Crystal & Space group & Functional & Remark & Result \\
\hline
Cu1 Ga4 Pd3 & R3, #146 & r2SCAN & - & unit-cell volume (hexagonal axes, 24 atoms) 347.8 Å³ \\
Ga2 Ge1 O7 Sn1 & Cm, #8 & MACE-MPA-0 (machine-learned potential) & - & cell volume 276.7 Å³; number of atoms in the cell 22 \\
As2 Pd8 Te1 & C2/m, #12 & r2SCAN & - & cell volume V (22 atoms) 354.6 Å³ \\
CoCuAl2 & Fm-3m & PBE & - & cell volume V 199.8 Å³; number of atoms in the cell 16 \\
Ca1 O3 Zn2 & P3m1, #156 & rigid-ion Morse (force field) & - & unit cell volume (6 atoms) 82.26 Å³; volume per atom 13.71 Å³ \\
Sr3Ta2TiO9 & P-3m1 & LDA & - & volume of the unit cell (15 atoms) 184.3 Å³ \\
C3 Nb1 Ta2 & P3, #143 & SevenNet-l3i5 (machine-learned potential) & - & volume of the conventional unit cell 145.2 Å³; number of formula units Z 2 \\
Pd & Fm-3m & SevenNet-0 (machine-learned potential) & - & cell volume V 61.88 Å³; number of atoms in the cell 4; volume per atom 15.47 Å³ \\
MgS & P63mc & PET-OMAD-S (machine-learned potential) & - & unit-cell volume (16 atoms) 360.6 Å³ \\
Al4 Co1 Ru1 Ta1 Ti1 & Pmm2, #25 & PBEsol & - & conventional cell volume 119.7 Å³; number of atoms in the cell 8 \\
NaCuH2S2 & Pm & SevenNet-l3i5+D3(BJ) (machine-learned potential) & - & conventional cell volume (6 atoms) 90.92 Å³ \\
Bi1 In1 Mg1 & F-43m, #216 & PET-OMAD-S (machine-learned potential) & - & unit cell volume 344.9 Å³; number of formula units Z 4 \\
Au4 Ti1 & I4/m, #87 & SCAN & - & unit cell volume (Z = 2) 165.0 Å³ \\
Ge2 Sb2 Ti1 Zr1 & P4mm, #99 & r2SCAN & - & unit cell volume (6 atoms) 120.0 Å³ \\
Cd1 S1 Sn5 Te5 & Cm, #8 & r2SCAN & - & unit cell volume 754.5 Å³; number of atoms in the cell 24 \\
Nb5 Ta2 & R-3m, #166 & r2SCAN & - & unit cell volume (hexagonal axes) 378.8 Å³; number of atoms in the cell 21; volume per atom 18.04 Å³ \\
Ag3 Se4 Sn1 & Fmm2, #42 & HSE06 & - & unit cell volume 877.4 Å³; number of formula units Z 4; volume per atom 27.42 Å³ \\
Gd3CoGa5 & P-62m & r2SCAN & - & unit cell volume 181.8 Å³; number of formula units Z 1 \\
CoP & Pnma & PET-OMat-S (machine-learned potential) & - & unit cell volume (Z = 4) 91.76 Å³ \\
alpha-vanadyl sulfate & - & r2SCAN+U & - & unit cell volume (Z = 2) 158.9 Å³ \\
Ag2 Cu1 O2 & R-3m, #166 & PBE & - & unit-cell volume (hexagonal axes) 187.3 Å³; number of atoms in the cell 15; volume per atom 12.49 Å³ \\
Al1 Pd6 Ta1 & P4/mmm, #123 & r2SCAN+SOC & - & conventional cell volume 118.8 Å³; number of atoms in the cell 8 \\
zirconium triiodide & Pmmn, #59 & BLYP & it relaxed far from the starting structure & unit cell volume (16 atoms) 1996 Å³ \\
RbMnHP3O10 & C2/c & r2SCAN+U & - & cell volume V 882.6 Å³; number of atoms in the cell 64 \\